Formula; Symmetry; Theory; Result
CuRbTe2; #129; r2SCAN+rVV10; unit cell volume (Z = 2) 245.3 Å³
F4LaLu3Se4; #44; PBEsol; "unit cell volume (24 atoms) 521.3 Å³; volume per atom 21.72 Å³"
NaS2; #122; r2SCAN; "cell volume V 1085 Å³; number of atoms in the cell 48; volume per atom 22.60 Å³"
Ba2NbO6Ti; #123; PBEsol; "volume of the unit cell 131.5 Å³; number of atoms in the cell 10"
O5Si2Zn; #66; r2SCAN; unit-cell volume (Z = 4) 463.7 Å³
C16H10I2O2; #15; r2SCAN+rVV10; "unit-cell volume 1486 Å³; number of formula units Z 4"
SrAl2Si2; P-3m1; LDA; "volume of the conventional unit cell 108.3 Å³; number of atoms in the cell 5"
Ca3ZnO4; Pm-3m; MACE-MPA-0+D3(BJ) (machine-learned potential); "cell volume V (Z = 1) 102.5 Å³; volume per atom 12.81 Å³"